First-principles data

With optB88-vdW, we obtain for PWO in Cmcm, #63 a relative energy vs. the I41/a polymorph of 56.58 meV/atom.